First-principles data

[PBEsol] Ta2HgC [P-3m1, trigonal]: total magnetic moment per formula unit = 0.00 μB